Compound, Space group, Method, Result
V10MnCuSi4, I-42m, PBEsol, volume of the conventional unit cell 393.8 Å³; number of atoms in the cell 32
Na2H3IO6, R3, r²SCAN+rVV10, unit cell volume (hexagonal axes) 370.8 Å³; number of atoms in the cell 36
Ir6SiGe, I-42m, r²SCAN+SOC, volume of the unit cell (16 atoms) 224.0 Å³
diiron boride, C2/m, r²SCAN, volume of the unit cell (Z = 4) 111.7 Å³
ScPt7Ge2, I4/mmm, r²SCAN, volume of the unit cell (Z = 2) 325.0 Å³; volume per atom 16.25 Å³
Li2Zn2AsP, P-4m2, PBEsol, unit cell volume 96.64 Å³; number of atoms in the cell 6; volume per atom 16.11 Å³
ZrSe2, C2/m, r²SCAN, conventional cell volume 262.3 Å³; number of atoms in the cell 12
SrBePF, P4/nmm, r²SCAN, cell volume V 130.7 Å³; number of atoms in the cell 8
LaCoSi, P4/nmm, r²SCAN, volume of the unit cell (6 atoms) 121.0 Å³
copper(I) tetrabromoaluminate, C2, PBEsol, unit cell volume 343.7 Å³; number of formula units Z 2
ZrPdSi, Pnma, PBEsol, unit cell volume (Z = 4) 192.8 Å³; volume per atom 16.07 Å³
Hf3SnO8, Immm, PBEsol, volume of the conventional unit cell (Z = 2) 298.4 Å³
Cs2NaAsBr5Cl, I4mm, r²SCAN, unit cell volume (20 atoms) 669.6 Å³
AgZnAlSe3, Cc, PBEsol, unit cell volume (24 atoms) 564.5 Å³
TiSn3S4Te4, C2, r²SCAN, unit cell volume (Z = 2) 671.7 Å³
SiGe, P-6m2, PBEsol, unit cell volume (8 atoms) 169.8 Å³
Ca10AlTi8NbSi10O50, P-1, r²SCAN+rVV10, volume of the conventional unit cell (Z = 1) 910.4 Å³
PbV3O6(PO4), P1, r²SCAN+U, conventional cell volume 879.6 Å³; number of atoms in the cell 60
NbMoRuNi, P-1, HSE06, unit-cell volume 56.19 Å³; number of atoms in the cell 4; volume per atom 14.05 Å³
InAl5P6, Cm, GFN1-xTB (tight binding), conventional cell volume (Z = 2) 536.6 Å³; volume per atom 22.36 Å³
Ra2SH2, I4/mmm, HSE06, unit-cell volume (Z = 2) 249.6 Å³
CuAu2Sb, Pmmm, r²SCAN, unit cell volume 80.99 Å³; number of atoms in the cell 4; volume per atom 20.25 Å³
Sn2GePb5, Cmm2, PBEsol, cell volume V 593.7 Å³; number of formula units Z 2; volume per atom 37.11 Å³
La4AsS3, I4/mmm, r²SCAN, unit cell volume (Z = 2) 425.8 Å³; volume per atom 26.61 Å³